Computed values

With r2SCAN with HSE06 band edges, we obtain for a Sr vacancy in scheelite-type ZnSrF4 (in the growth environment that most promotes this defect) a defect formation energy E^f for a mid-gap Fermi level of -0.90 eV.
With DFT-r2SCAN, we obtain for tetragonal ordered VW0.2Mo0.8 (P4/mmm, tetragonal) (remark: metallic, and in good metals electrons carry most of the heat) a bulk/shear modulus ratio of 3.71, a P-wave velocity V_P of 5.87 km s⁻¹, a transverse wave speed c_T of 2.61 km s⁻¹, an average acoustic velocity of 2.95 km s⁻¹, a Debye temperature θ_D of 361 K and a minimal lattice thermal conductivity (k_min) of 1.0 W m⁻¹ K⁻¹.
Calculations on VW3B4 (Pmm2) with DFT-r2SCAN yield a real part of the dielectric constant at a wavelength of 633 nm of -3.0 and an imaginary permittivity ε″ at 633 nm of 20.
Calculations on LiSi2N3 (Cmc21) with DFT-r2SCAN (remark: without LO-TO splitting) yield a highest-frequency Γ mode without LO–TO splitting of 1080 cm-1.
With r2SCAN+rVV10 with HSE06 band edges, we obtain for Ga on Ge's site in GeSe2 (Fdd2) (site 8a at 0 0 0, in the growth that favours it most) (remark: further charges may be stable) a formation energy E_f of the defect with charge 0 for a Fermi level at the top of the valence band of 0.83 eV and a formation energy E_f of the defect with charge -1 for a Fermi level at the top of the valence band of 1.59 eV.
With DFT-r2SCAN, we obtain for orthorhombic SnAl2Sr6 (Immm, orthorhombic) a volume magnetization μ_0M of 0.015 T and a spin polarisation at the Fermi level of 50 %.
Calculations on tetragonal Cu2PdMg (P4/mmm, tetragonal) with DFT-r2SCAN yield a Pd quadrupolar coupling magnitude of 90.7 MHz, a Pd NQR frequency ν_NQR (highest line) of 27.2 MHz, a V_zz(Cu) of 3.53 ×10²¹ V/m², an EFG asymmetry parameter η at the Cu site of 0.71, a Cu quadrupolar coupling magnitude of 18.8 MHz and a Cu NQR frequency ν_NQR (highest line) of 10.2 MHz.
Calculations on Hf3PtCu2Zn3 (P-62m) with DFT-r2SCAN yield a resistivity × MFP, worst axis of 36.5 ×10⁻¹⁶ Ω m².
With HSE06 + SOC, we obtain for chalcopyrite cadmium germanium phosphide an undoped conductivity σ divided by scattering time τ at 900 K of 0.00011 ×10¹⁸ per Ω m s.
Calculations on a neutral Ir vacancy (site 1 of 3) in orthorhombic Zn6AuIr5 (Immm, orthorhombic) (24-atom supercell) with r2SCAN+SOC yield a mean density of states in a window of roughly ±0.4 eV centred on E_F of 0.522 states/eV per atom.
With DFT-r2SCAN, we obtain for LaCo4Zn8 (I4/mmm) a slope of ln(magnetic moment) vs. ln(volume) of 0.85 and an incompressibility K of 104 GPa.
Calculations on orthorhombic PtNi2Ti (Cmcm, orthorhombic) with DFT-r2SCAN yield a real part of the dielectric constant at a wavelength of 633 nm of 7.2 and an imaginary permittivity ε″ at 633 nm of 48.